Simulation summary

DD-RSH-CAM gives the V_Se defect in GeSb₂Se₄ [R-3m, no. 166] (6c (0, 0, 0.13)) (remark: further charges may be stable) a transition level above valence band (+2/+1) of 0.31 eV, a transition level below conduction band (+2/+1) of 0.00 eV, a transition level above valence band (+1/0) of 0.31 eV and a transition level below conduction band (+1/0) of 0.00 eV.
r2SCAN+rVV10 predicts that ZrLiKSe₃ [P2₁/m, no. 11] has a quadrupole coupling size (Li) of 0.027 MHz, a highest NQR line (Li) of 0.014 MHz, a field gradient Vzz (Zr) of -3.22 ×10²¹ V/m², a field gradient's asymmetry (Zr) of 0.26, a quadrupole coupling size (Zr) of 13.7 MHz and a highest NQR line (Zr) of 4.06 MHz.
HSE06+D3(BJ) predicts that At₂I [C2, no. 5] has a computed smallest direct gap of 1.525 eV.
PBEsol gives the (100) face of V₂NaTe₄ [C2/m, no. 12] a surface energy of 0.25 J/m².
PBEsol predicts that NiVTiSi₃ [Amm2, no. 38] has a volume of 12.7 Å³ per atom.
r2SCAN with spin–orbit coupling predicts that electrons as charge carriers in WSn₂O₅ [P2₁/c, no. 14] has a Seebeck coefficient at 900 K (doping 1e+18 per cm³) of -708 μV/K, a Seebeck coefficient at 900 K (doping 1e+19 per cm³) of -509 μV/K, a Seebeck coefficient at 900 K (doping 1e+20 per cm³) of -311 μV/K and a Seebeck coefficient at 900 K (doping 1e+21 per cm³) of -116 μV/K.
r²SCAN gives Ba3P14 [P21/c] a mean Bader basin volume (Ba) of 28.5 Å³ and a mean Bader basin volume (P) of 25.4 Å³.
G0W0 with spin-orbit coupling predicts that TaAgCs₂S₄ [Fddd, no. 70] has a computed band gap of 4.18 eV.
r2SCAN+rVV10 gives C₆H₆N₄O₃Pb [P-1, no. 2] an electron mass (at 11° from a) of 4.6 m_e, an electron mass (at 21° from the normal to the ac plane) of 12 m_e and an electron mass (at 14° from the normal to the ab plane) of 31 m_e.
r²SCAN gives the La_Hf-Sc_Hf associate in o-hafnium oxide [Pca2₁, no. 29] (remark: the host may rearrange around La_Hf–Sc_Hf(0)) a transition level above valence band (0/-2) of 0.50 eV.
r2SCAN+rVV10 gives CrLaTe₃ [Pnma, no. 62] an energy above hull of 0.0 meV/atom, a cohesive energy of 4.28 eV/atom, a density of 6.82 g/cm³ and a formation energy with spin-orbit coupling of -1.171 eV/atom.
r2SCAN with HSE06 band edges gives the In_Zn defect in SnIn₂ZnP₄ [I-42m, no. 121] (at the chemical potential limit most favorable to the defect) a formation energy with Fermi level at valence band top (charge +1) of -0.77 eV and a formation energy with Fermi level at valence band top (charge 0) of 0.68 eV.
r²SCAN gives Al₃Zn₅Y₂ [Ibam, no. 72] a plasma frequency of 5.28 eV, a rms Fermi velocity of 8.13 ×10⁵ m/s, a resistivity times mean free path of 15.1 ×10⁻¹⁶ Ω m², a lowest plasma frequency of 5.06 eV, a highest plasma frequency of 5.58 eV and a resistivity times mean free path along best axis of 13.0 ×10⁻¹⁶ Ω m².
r²SCAN gives ZnAu₂LaGe [I-4m2, no. 119] a quadrupole coupling size (Zn) of 5.91 MHz, a highest NQR line (Zn) of 1.77 MHz, a field gradient Vzz (Ge) of -4.61 ×10²¹ V/m², a field gradient's asymmetry (Ge) of 0.00, a quadrupole coupling size (Ge) of 21.9 MHz and a highest NQR line (Ge) of 3.64 MHz.
PBE0 gives Li₂RbSbBr₆ [R-3, no. 148] a computed smallest direct gap of 4.434 eV.
r2SCAN+rVV10 with HSE06 band edges predicts that the cubic ZrO₂(110)/tetragonal CdZnTe₂(112) [zincblende (110)] heterojunction has a valence offset (film less substrate) of -3.05 eV and a conduction offset (film less substrate) of 0.41 eV.
HSE06 gives cesium hexachlorocerate(IV) [P-3m1, no. 164] a formation energy of -2.22 eV per atom. In experiments on Cs2CeCl6 (phase not stated), the formation enthalpy is -1974.1 kJ/mol (298 K).
HSE06 gives Ag3MoCl7 [Cm] a computed band gap of 1.13 eV.
r2SCAN+rVV10 gives BeZr4Ta2Br12 [P-1] a formation energy of -1.22 eV per atom.
r²SCAN gives Y₅Si₂Sb₂ [Cmce, no. 64] a width of the hyperbolic range of photon energy of 0.00 eV, a chroma C* of 7, a lightness L* of 72, a redness a* of 1, a yellowness b* of 7 and a least plasma energy over polarisations of 1.42 eV.
SevenNet-l3i5 (machine-learned potential) gives LiSbO3 [R-3c] a bulk modulus of 147 GPa.
HSE06 gives the N_O defect in thulium titanate [Fd-3m, no. 227] (frac. coords [0.42, 0.12, 0.12], Wyckoff symbol 48f) (remark: 4f levels left out) a transition level above valence band (+3/+2) of 1.83 eV and a transition level below conduction band (+3/+2) of 2.58 eV.
r²SCAN predicts that the (11-20) face of Rh₂SrO₆ [P-31m, no. 162] (5.2 Å thick film) has a surface energy of 1.00 J/m².
r2SCAN with HSE06 band edges predicts that the Mg_Ga defect in α-gallium phosphate [P3₁21, no. 152] (remark: further charges may be stable) has an emission width at 300 K (electron capture at charge 0) of 0.86 eV.